Calculations on BiB₃O₆ (space group No. 29) with r²SCAN (remark: signs depend on the cell's orientation) yield a lattice-mediated part of the Pockels coefficient r33 of -8.12 pm/V, a lattice-mediated part of the Pockels coefficient r13 of -3.98 pm/V, a lattice-mediated part of the Pockels coefficient r23 of -3.32 pm/V, a lattice-mediated part of the Pockels coefficient r51 of -0.95 pm/V and a lattice-mediated part of the Pockels coefficient r42 of -0.67 pm/V.

Calculations on Si at the In position (Si_{In}) in Ni3Sn-type Ti₃In (1-in-6 replacement) with MACE-MPA-0 (machine-learned potential) yield a substitution energy of -1.11 eV.

With r²SCAN, we obtain for CaPdPt2O6 (space group Cmmm) (at 300 K) an upper cut-off frequency enclosing 50% of the integrated spectral thermal conductivity κ(ω) of 75 cm^-1 and an upper cut-off frequency enclosing 90% of the integrated spectral thermal conductivity κ(ω) of 172 cm^-1.

With r²SCAN+rVV10 with HSE06 band edges, we obtain for GaAs (110) [F4̄3m] grown on InF₃ (011̄2) [R3̄c] a hole barrier from the film into the substrate of 5.22 eV and an electron barrier from the substrate into the film of 0.0878 eV.

Calculations on Rb₂LiYbF₆ (space group No. 225) with r²SCAN yield a distance between the nearest lithium and fluorine atoms of 2.10 Å, a distance between the nearest ytterbium and fluorine atoms of 2.14 Å and a distance between the nearest rubidium and fluorine atoms of 3.00 Å.

With r²SCAN, we obtain for Zn₃V₂O₈ (space group No. 166) (-2% equibiaxial strain in (0001)) a V/N of 10.8 Å³/atom.

With GGA-PBEsol, we obtain for MgZnO2 (space group P-6m2) (+3% biaxial strain in the (10-10) plane) a V/N of 11.4 Å³/atom.

With SCAN, we obtain for CsSnBiBr6 (space group P312) a theoretical bandgap of 2.80 eV.

With r²SCAN+U shifted to the HSE06 gap, we obtain for orthorhombic LuCrO₃ a long-wavelength refractive index of 2.12, a high-frequency dielectric constant of 4.49, a real part of the complex refractive index at 589 nm of 2.16, a static electronic birefringence of 0.038, a Δn at 589 nm of 0.041 and an Abbe number of 38.

With HSE06, we obtain for RbHgAlF6 (space group P312) a theoretical direct band gap of 5.28 eV, a theoretical band gap in the presence of spin-orbit coupling of 5.12 eV and a theoretical minimum vertical band gap in the presence of SOC of 5.12 eV.

Calculations on Ga₄AlP₂As₃ (space group No. 160) (-3% equibiaxial strain in (0001)) with GGA-PBEsol yield a wavenumber of the lowest-lying optical phonon at the Brillouin zone centre (negative if imaginary) of 43.74 cm^-1.

With HSE06, we obtain for Ta2Nb2FePt (space group Cmme) (1 + 1 superlattice) a theoretical bandgap of 0.00 eV.

With HSE06, we obtain for In at the Cd position (In_{Cd}) in MgCd₃Te₄ (space group No. 215) (remark: further charges may be stable) a donor level (0/+) above Ev of 1.98 eV and a donor level (0/+) below Ec of 0.02 eV.

With r²SCAN, we obtain for Ra2CaAmO6 (space group P21/c) a largest local spin moment inside an integration sphere of 3.19 μB and a stabilization energy of the best altermagnetic state over the best competing magnetic state of -5.7 meV per magnetic atom.

With HSE06, we obtain for NaFe₂Mo₃O₁₂ (space group No. 2) a largest sphere-integrated Fe moment magnitude of 4.04 μB.

Calculations on weberite-type Na₂MgGaF₇ with r²SCAN yield a V/N of 12.1 Å³/atom.

With r²SCAN, we obtain for HfTiTe₂ (space group No. 189) a crystallographic density Dx of 8.877 g/cm^3, an average distance from each atom to its closest neighbor of 2.843 Å, a lattice parameter a of 6.458 Å, a c-axis length of 7.482 Å, an average distance from Ti to its 6 nearest neighbors of 2.846 Å and an average distance from Hf to its 6 nearest neighbors of 2.857 Å.

Calculations on CuMgMn₄O₈ (space group No. 1) with r²SCAN+U yield an energy above the ground-state hull of 36 meV/atom and a crystallographic density Dx of 4.78 g/cm^3.

With r²SCAN+rVV10, we obtain for Y₂ScSb₃ (space group No. 12) a bare Drude plasma energy of 2.40 eV, an energy of the lowest plasmon mode of 15.14 eV, a solar absorptance at zero transmittance of 58 %, a visible light transmission (VLT) through a 10 nm film of 33 %, a width of the energy range where the principal components of Re ε differ in sign of 0.00 eV and an avg. Im ε_inter for λ from 800 to 2500 nm of 9.4.

Calculations on CaAgAsO₄ (space group No. 82) with MACE-MPA-0 (machine-learned potential) yield a wavenumber of the lowest-lying optical phonon at the Brillouin zone centre (negative if imaginary) of 57.88 cm^-1.

With r²SCAN+rVV10 and r²SCAN, we obtain for Ga2TeSe2 (space group Cc) a frequency of the strongest IR mode of 225 cm^-1, an intensity of the strongest IR band of 142 km/mol, a total infrared intensity of 934 km/mol and a largest ωLO among the polar modes of 290 cm^-1.

Calculations on C7H10NO5P (space group P-1) with r²SCAN with spin–orbit coupling yield a magnitude of the valence-band spin splitting of 0.00 meV, a k-linear spin-splitting coefficient of the valence band of 0.00 eV Å, a conduction band spin-splitting energy of 0.00 meV and a coefficient α of the linear-in-k spin splitting in the conduction band of 0.00 eV Å.

Calculations on MgPd₄Bi (space group No. 12) with r²SCAN yield a ρλ figure of merit along the worst transport axis of 14.2 ×10⁻¹⁶ Ω m².

Calculations on C10H11N3O (space group Cc) with r²SCAN+rVV10 yield a VB1–VB2 splitting of 0.05 eV.